compound, space group, system, theory, intraband plasma frequency [eV]
PrNdTe2, R3m, -, "r2SCAN+rVV10, from the optical spectrum", 1.94
Na2Nd2TbTe2Se3, R3m, "wavelength: 633, thickness: 10", "r2SCAN, from the optical spectrum", 2.28
ZrNi4Zn, F-43m, -, "r2SCAN, from the optical spectrum", 2.97
dichromium carbide (Cr2C), P-31m, "wavelength: 633, thickness: 10", "PBEsol, from the optical spectrum", 3.98
KSrLaTe7, Cmcm, -, "r2SCAN, from the optical spectrum", 6.37
Sr2NbO4, I4/mmm, -, "r2SCAN+rVV10, from the optical spectrum", 3.00